## Co1 Ge2 Ho1 [Cmcm]
r2SCAN results
mean imaginary part of the interband dielectric function from 800 to 2500 nm: 23

## Al2 Ca3 Sn4 [C2/m]
r2SCAN results
mean imaginary part of the interband dielectric function from 800 to 2500 nm: 19

## Gd3 Ni1 Si2 [Pnma]
r2SCAN results
mean imaginary part of the interband dielectric function from 800 to 2500 nm: 24

## Mg1 Ni1 Y1 Zn1 [F4̄3m]
r2SCAN results
mean imaginary part of the interband dielectric function from 800 to 2500 nm: 35